Computed values

We ran r2SCAN+rVV10 on lead monosulfide (PbS) (space group Cmcm) and found that its number of 6s electrons per lead atom in filled states is 1.9, its VBM-referenced center of mass of the occupied Pb 6s partial DOS is -7.00 eV, its number of 6p electrons per lead atom in filled states is 1.6, its number of 3p electrons per sulfur atom in filled states is 4.7 and its VBM-referenced center of mass of the occupied S 3p partial DOS is -2.14 eV. When TaCoRhGa intermetallic (space group F-43m) is calculated with r2SCAN, the number of 4s electrons per gallium atom in filled states is 1.1, the band center ε_4s − EF of occupied Ga states is -8.01 eV, the number of 4p electrons per gallium atom in filled states is 2.6 and the band center ε_4p − EF of occupied Ga states is -4.04 eV. We ran r2SCAN on Ni2Pd3 intermetallic (space group C2/c) and found that its number of 3d electrons per nickel atom in filled states is 8.7, its band center ε_3d − EF of occupied Ni states is -2.06 eV, its number of 4d electrons per palladium atom in filled states is 9.3 and its band center ε_4d − EF of occupied Pd states is -3.01 eV. When FrOCN (space group Ima2) is calculated with r2SCAN, the number of 2p electrons per carbon atom in filled states is 1.9, the VBM-referenced center of mass of the occupied C 2p partial DOS is -4.10 eV, the number of 2p electrons per oxygen atom in filled states is 4.7, the VBM-referenced center of mass of the occupied O 2p partial DOS is -3.69 eV, the number of 2p electrons per nitrogen atom in filled states is 3.9 and the VBM-referenced center of mass of the occupied N 2p partial DOS is -1.51 eV. When LaSc4In5 intermetallic (space group P4/mmm) is calculated with r2SCAN, the number of 5s electrons per indium atom in filled states is 1.2, the band center ε_5s − EF of occupied In states is -5.94 eV, the number of 5p electrons per indium atom in filled states is 2.3 and the band center ε_5p − EF of occupied In states is -2.49 eV. We ran r2SCAN+rVV10 on KTlHfCl6 (space group P-31c) and found that its number of 3p electrons per potassium atom in filled states is 6.0, its VBM-referenced center of mass of the occupied K 3p partial DOS is -11.76 eV, its number of 6s electrons per thallium atom in filled states is 2.0, its VBM-referenced center of mass of the occupied Tl 6s partial DOS is -2.88 eV, its number of 6p electrons per thallium atom in filled states is 0.7 and its number of 5d electrons per hafnium atom in filled states is 2.4. When LaY2Ni4In2 (space group C2/m) is calculated with r2SCAN, the number of 5d electrons per lanthanum atom in filled states is 2.2, the band center ε_5d − EF of occupied La states is -2.36 eV, the number of 4f electrons per lanthanum atom in filled states is 0.2, the band center ε_4f − EF of occupied La states is -1.69 eV, the number of 4d electrons per yttrium atom in filled states is 2.1 and the band center ε_4d − EF of occupied Y states is -2.10 eV. When Ho4Ni11In20 intermetallic (space group C2/m) is calculated with r2SCAN, the number of 5d electrons per holmium atom in filled states is 2.3, the band center ε_5d − EF of occupied Ho states is -2.45 eV, the number of 3d electrons per nickel atom in filled states is 8.9, the band center ε_3d − EF of occupied Ni states is -1.67 eV, the number of 5s electrons per indium atom in filled states is 1.1 and the band center ε_5s − EF of occupied In states is -5.97 eV.